Calculated properties

At the PBEsol level, Ba<sub>4</sub>CoCuSi<sub>6</sub> (space group Fmm2) shows a cell volume of 1154 Å³ and a number of atoms in the cell of 48. According to r²SCAN, SrRh<sub>3</sub>Ga<sub>2</sub> (space group P6/mmm) has a volume of the conventional unit cell of 105.9 Å³, a number of atoms in the cell of 6 and a volume per atom of 17.65 Å³. According to r²SCAN-L, AuZn (space group I4<sub>1</sub>/amd) has a cell volume V of 128.7 Å³ and a number of formula units Z of 4. According to r²SCAN, Ba<sub>4</sub>Ti<sub>3</sub>O<sub>10</sub> (space group Fmm2) has a conventional cell volume (Z = 4) of 951.3 Å³. At the PBEsol level, RuWMoO<sub>8</sub> (space group Cm) shows a volume of the unit cell (Z = 2) of 289.8 Å³ and a volume per atom of 13.17 Å³. At the r²SCAN level, Ta<sub>2</sub>Nb<sub>4</sub>Mo<sub>3</sub>W<sub>3</sub> (space group I4/mmm) shows a volume of the conventional unit cell (Z = 2) of 401.4 Å³. At the r²SCAN level, SrPdV<sub>2</sub>O<sub>8</sub> (space group P-3m1) shows a volume of the conventional unit cell (12 atoms) of 176.9 Å³. At the HISS level, Zr<sub>3</sub>ON (space group R-3) shows a unit cell volume (hexagonal axes) of 426.1 Å³ and a number of atoms in the cell of 30. At the r²SCAN+rVV10 level, Ni3Sn-type Mn<sub>3</sub>Sn shows a unit cell volume (8 atoms) of 129.4 Å³. At the r²SCAN level, hexagonal BaVSe<sub>3</sub> (space group P6<sub>3</sub>/mmc) shows a unit-cell volume (10 atoms) of 254.4 Å³. According to r²SCAN+rVV10, PdTe3Se2 (space group P-3m1) has a volume of the unit cell of 150.0 Å³ and a number of atoms in the cell of 6. According to r²SCAN, WRu3N4 (space group P3m1) has a unit cell volume (8 atoms) of 88.76 Å³ and a volume per atom of 11.10 Å³. According to SevenNet-0 (machine-learned potential), CrCo<sub>4</sub> (space group I4/m) has a cell volume V (Z = 2) of 105.5 Å³. According to PBEsol, palladium has a cell volume V of 58.10 Å³, a number of atoms in the cell of 4 and a volume per atom of 14.53 Å³. At the PET-OMat-S (machine-learned potential) level, InGa<sub>3</sub>P<sub>2</sub>Sb<sub>2</sub> (space group R3m) shows a unit-cell volume (hexagonal axes) of 641.3 Å³, a number of formula units Z of 3 and a volume per atom of 26.72 Å³. According to PET-OMAD-S (machine-learned potential), Pb3GeSn2 (space group P3m1) has a conventional cell volume (6 atoms) of 215.6 Å³. At the PET-OMAD-S (machine-learned potential) level, NbVS<sub>5</sub> (space group Pnma) shows a unit-cell volume of 843.9 Å³ and a number of formula units Z of 4. At the SevenNet-l3i5 (machine-learned potential) level, PbHfO3 (space group Imma) shows a cell volume V of 283.3 Å³ and a number of formula units Z of 4. According to r²SCAN, PaCm<sub>4</sub>O<sub>10</sub> (space group I4/mmm) has a unit cell volume (30 atoms) of 400.5 Å³ and a volume per atom of 13.35 Å³. At the r²SCAN level, SrPa<sub>2</sub>N<sub>4</sub> (space group Cmcm) shows a cell volume of 454.4 Å³, a number of formula units Z of 4 and a volume per atom of 16.23 Å³. At the r²SCAN+rVV10 level, Ba3Zn2Sb4 (space group C2/m) shows a unit-cell volume of 595.1 Å³, a number of formula units Z of 2 and a volume per atom of 33.06 Å³. According to r²SCANh, orthorhombic tin selenide (space group Pnma) has a cell volume V (8 atoms) of 226.9 Å³ and a volume per atom of 28.36 Å³. According to PBE, BaPbTi<sub>2</sub>O<sub>6</sub> (space group Pmm2) (remark: doubtful: it relaxed to a cell whose proportions differ from the given one's by over 8%) has a unit-cell volume (Z = 1) of 139.5 Å³. At the r²SCAN level, NaBeAs (space group P4/nmm) shows a conventional cell volume (6 atoms) of 103.3 Å³. According to PBE+D3, Li2CdGeO4 (space group C2221) has a cell volume V (32 atoms) of 409.6 Å³. At the PBEsol level, Al<sub>4</sub>NAsSb<sub>2</sub> (space group R3m) shows a cell volume V (hexagonal axes, 24 atoms) of 537.9 Å³. According to PBEsol, LaSi2Sb (space group P4/mmm) has a volume of the conventional unit cell of 86.87 Å³, a number of atoms in the cell of 4 and a volume per atom of 21.72 Å³. At the r²SCAN level, RbCdInBr6 (space group P312) shows a cell volume (9 atoms) of 332.5 Å³. At the HSE06 level, YGaO<sub>2</sub>Te (space group P4mm) shows a cell volume (5 atoms) of 90.20 Å³. At the MS1 level, Ba<sub>2</sub>ZnPb (space group Fm-3m) shows a cell volume (Z = 4) of 597.4 Å³. According to r²SCAN, SrCuGe<sub>2</sub> (space group P2<sub>1</sub>/m) has a unit-cell volume (8 atoms) of 165.2 Å³. At the PBEsol level, Pt<sub>2</sub>IrNiSi<sub>4</sub> (space group Pm) shows a unit-cell volume of 111.4 Å³, a number of formula units Z of 1 and a volume per atom of 13.93 Å³.